Simulation summary

Ti2C (No. 164) by DFT-r2SCAN => cell volume 39.84 Å³, number of formula units Z 1
BaAgNiAl5 (No. 15) by DFT-r2SCAN => cell volume 622.1 Å³, number of formula units Z 4
RuCoSnAl (No. 99) by DFT-PBE => volume of the conventional unit cell 57.69 Å³, number of atoms in the cell 4
IrZn4 (No. 229) by DFT-r2SCAN => unit cell volume 186.0 Å³, number of atoms in the cell 10
Na2YSbTe4 (P2/m) by r²SCAN-L => volume of the conventional unit cell 253.3 Å³, number of atoms in the cell 8
Rb6Al3H4F11 (No. 123) by DFT-r2SCAN => cell volume V (Z = 1) 431.0 Å³
Bi24O33(AsO4)2 (P222) by DFT-r2SCAN => volume of the conventional unit cell 1089 Å³, number of atoms in the cell 67
MgPt6Ag (Fm-3m) by DFT-PBEsol => cell volume (32 atoms) 485.5 Å³
Sn5PbS2Se2Te2 (No. 38) by DFT-r2SCAN => cell volume 696.1 Å³, number of formula units Z 2, volume per atom 29.00 Å³
CsRbPt3S4 (No. 63) by MACE-MPA-0+D3(BJ) (machine-learned potential) => unit cell volume 871.1 Å³, number of atoms in the cell 36
rock-salt GeS (No. 225) by rSCAN => unit cell volume 155.8 Å³, number of formula units Z 4, volume per atom 19.47 Å³
MnSi (No. 221) by DFT (LDA) => unit-cell volume 20.82 Å³, number of formula units Z 1
PbSnF4 (R-3m) by r²SCAN+rVV10 => unit cell volume (hexagonal axes) 299.5 Å³, number of formula units Z 3
ZrAg5O3 (No. 157) by DFT-r2SCAN => unit cell volume 138.1 Å³, number of formula units Z 1
Tl2PbO4 (No. 227) by DFT-r2SCAN => cell volume 931.3 Å³, number of formula units Z 8
Al4N2PAs (I-4) by DFT (LDA) => unit cell volume (Z = 2) 234.2 Å³, volume per atom 14.64 Å³
FeVO4 (No. 63) by r²SCAN+U => unit cell volume 286.6 Å³, number of atoms in the cell 24
Pd2Ag2Zn (No. 139) by DFT-HSE06 => cell volume 157.2 Å³, number of atoms in the cell 10, volume per atom 15.72 Å³
tetragonal WO3 (P4/ncc) by DFT-PBE => volume of the unit cell (Z = 4) 227.9 Å³
Cu4I3Br (No. 8) by DFT-r2SCAN => unit-cell volume 493.3 Å³, number of formula units Z 2
In2AlGaN3As (No. 8) by DFT-r2SCAN => unit cell volume 247.2 Å³, number of atoms in the cell 16, volume per atom 15.45 Å³
D023 MgAg3 (No. 139) by DFT-r2SCAN => unit cell volume 278.7 Å³, number of formula units Z 4
Mg2Sc2Rh3 (No. 166) by DFT-r2SCAN => conventional cell volume (hexagonal axes, Z = 3) 373.4 Å³, volume per atom 17.78 Å³
BaFe2S4 (No. 182) by DFT-PBEsol => cell volume V 343.9 Å³, number of atoms in the cell 14
ordered Hg0.5Cd0.5Te0.5Se0.5 (No. 25) by r²SCAN+rVV10 => cell volume (4 atoms) 126.4 Å³
ordered Ge0.5Si0.5O2 (No. 150) by rigid-ion Morse (force field) => unit cell volume 218.0 Å³, number of atoms in the cell 12
PI3Cl2 (No. 59) by r²SCAN+D4 => unit cell volume (Z = 2) 457.9 Å³
Y2TiMnGa2B (No. 8) by DFT-r2SCAN => conventional cell volume 267.5 Å³, number of atoms in the cell 14, volume per atom 19.10 Å³
wolframite-type MnMoO4 by r²SCAN0 => conventional cell volume (12 atoms) 135.5 Å³
Mn2C (No. 194) by revTPSS => unit cell volume (6 atoms) 51.73 Å³
NaMnSe2 (No. 119) by DFT-r2SCAN => volume of the conventional unit cell 189.9 Å³, number of atoms in the cell 8
Li2BaNpF8 (No. 5) by r²SCAN+U => unit cell volume 337.2 Å³, number of formula units Z 2